With r2SCAN, we obtain for tetragonal ordered Mg0.5Hg0.5SiP2 (I-4) a single-axis r.m.s. amplitude of vibration of Hg at 0 K of 4.0 pm and a single-axis r.m.s. amplitude of vibration of Hg at 300 K of 12.0 pm.
Calculations on rhombohedral InAgS2 (R-3m) with r2SCAN yield a single-axis r.m.s. amplitude of vibration of S at 0 K of 5.5 pm, a single-axis r.m.s. amplitude of vibration of S at 300 K of 10.8 pm, a single-axis r.m.s. amplitude of vibration of Ag at 0 K of 5.2 pm, a single-axis r.m.s. amplitude of vibration of Ag at 300 K of 14.7 pm, a single-axis r.m.s. amplitude of vibration of In at 0 K of 4.0 pm and a single-axis r.m.s. amplitude of vibration of In at 300 K of 10.0 pm.
Calculations on hexagonal ordered W0.5Mo0.5Se2 (P-6m2) with r2SCAN yield a single-axis r.m.s. amplitude of vibration of Se at 0 K of 3.6 pm, a single-axis r.m.s. amplitude of vibration of Se at 300 K of 7.5 pm, a single-axis r.m.s. amplitude of vibration of Mo at 0 K of 3.2 pm, a single-axis r.m.s. amplitude of vibration of Mo at 300 K of 6.8 pm, a single-axis r.m.s. amplitude of vibration of W at 0 K of 2.8 pm and a single-axis r.m.s. amplitude of vibration of W at 300 K of 6.6 pm.
With r2SCAN, we obtain for tetragonal In2TeSe4 (I4/m) a single-axis r.m.s. amplitude of vibration of Se at 0 K of 4.6 pm, a single-axis r.m.s. amplitude of vibration of Se at 300 K of 11.9 pm, a single-axis r.m.s. amplitude of vibration of In at 0 K of 4.4 pm, a single-axis r.m.s. amplitude of vibration of In at 300 K of 12.8 pm, a single-axis r.m.s. amplitude of vibration of Te at 0 K of 4.2 pm and a single-axis r.m.s. amplitude of vibration of Te at 300 K of 11.9 pm.
Calculations on tetragonal CdAs2 (I4_122) with r2SCAN yield a single-axis r.m.s. amplitude of vibration of As at 0 K of 4.3 pm, a single-axis r.m.s. amplitude of vibration of As at 300 K of 10.3 pm, a single-axis r.m.s. amplitude of vibration of Cd at 0 K of 4.7 pm and a single-axis r.m.s. amplitude of vibration of Cd at 300 K of 13.8 pm.
With r2SCAN, we obtain for Mg2PN3 (Cmc21) a single-axis r.m.s. amplitude of vibration of N at 0 K of 5.1 pm, a single-axis r.m.s. amplitude of vibration of N at 300 K of 6.8 pm, a single-axis r.m.s. amplitude of vibration of Mg at 0 K of 5.0 pm, a single-axis r.m.s. amplitude of vibration of Mg at 300 K of 7.3 pm, a single-axis r.m.s. amplitude of vibration of P at 0 K of 3.7 pm and a single-axis r.m.s. amplitude of vibration of P at 300 K of 5.2 pm.